We ran DFT (r2SCAN) on Zr3NbN4 (#139) and found that its volume of the conventional unit cell (32 atoms) is 375.5 Å³.